[r2SCAN+U] nickel tungsten oxide (space group Cmcm, No. 63): volume of the unit cell = 307.9 Å³, number of atoms in the cell = 24
[WC] WCo2Zn (space group P4/mmm): volume of the unit cell = 48.35 Å³, number of atoms in the cell = 4
[r²SCAN] CoAl₅ (space group Pmmm, No. 47): volume of the unit cell = 85.54 Å³, number of formula units Z = 1
[r2SCAN+rVV10] corundum-type Ti2O3 (space group R-3c): volume of the unit cell (hexagonal axes, Z = 6) = 307.5 Å³
[r2SCAN+rVV10] LiInS (space group P4/nmm, No. 129): volume of the unit cell (6 atoms) = 124.0 Å³, volume per atom = 20.67 Å³
[DFT-LDA] Mg2Si (space group Fm-3m): volume of the unit cell (Z = 4) = 250.0 Å³
[PET-MAD-S 1.6+D3(BJ) (machine-learned potential)] chalcopyrite silver aluminium diselenide (space group I4̄2d, No. 122): volume of the unit cell (Z = 4) = 386.3 Å³
[GGA-PBE] Co3NiSi8 (space group I4/mmm): volume of the unit cell = 311.5 Å³, number of formula units Z = 2
[GGA-PBEsol] MgHg₂S₃ (space group Cc, No. 9): volume of the unit cell = 584.2 Å³, number of atoms in the cell = 24
[rVV10] SnSSe (space group Ima2, No. 46): volume of the unit cell = 373.8 Å³, number of atoms in the cell = 12
[r2SCAN+rVV10] chromium tritelluride (space group R3̄, No. 148): volume of the unit cell (hexagonal axes) = 649.4 Å³, number of formula units Z = 6, volume per atom = 27.06 Å³
[r²SCAN] Na₂Mg₂Zr₄Ru₃ (space group I4/mmm, No. 139): volume of the unit cell (Z = 2) = 476.3 Å³, volume per atom = 21.65 Å³
[SCAN+rVV10] TiSnS3Te (space group P3m1): volume of the unit cell = 139.5 Å³, number of atoms in the cell = 6, volume per atom = 23.25 Å³
[BEEF-vdW] CdHfAs₂ (space group R3̄m, No. 166): volume of the unit cell (hexagonal axes, Z = 3) = 270.7 Å³
[PET-MAD-S 1.6 (machine-learned potential)] 2H-copper(I) gallium oxide (space group P6₃/mmc, No. 194): volume of the unit cell (8 atoms) = 87.23 Å³
[r²SCAN] NdSmMn4Ge4 (space group P4/mmm): volume of the unit cell = 188.0 Å³, number of atoms in the cell = 10
[GGA-PBEsol] Nb₄SiCN₂ (space group Pmm2, No. 25): volume of the unit cell (Z = 1) = 98.33 Å³
[DFT-LDA] Sr4O3 (space group P-43m): volume of the unit cell = 172.8 Å³, number of formula units Z = 1, volume per atom = 24.69 Å³
[r2SCAN+rVV10] actinium mononitride (space group Fm3̄m, No. 225): volume of the unit cell = 167.8 Å³, number of formula units Z = 4
[r²SCAN] SrMg₄AgZn₂ (space group R3̄m, No. 166): volume of the unit cell (hexagonal axes) = 551.3 Å³, number of atoms in the cell = 24
[SevenNet-0 (machine-learned potential)] cobalt metastannate (space group R3̄, No. 148): volume of the unit cell (hexagonal axes) = 353.8 Å³, number of atoms in the cell = 30
[WC] Zr2AuZn (space group P4mm): volume of the unit cell (Z = 1) = 75.06 Å³
[r²SCAN] CeRuAsO (space group P4/nmm, No. 129): volume of the unit cell = 137.4 Å³, number of atoms in the cell = 8
[r²SCAN] Co₄Ga₃Sn (space group R3̄m, No. 166): volume of the unit cell (hexagonal axes, Z = 3) = 300.6 Å³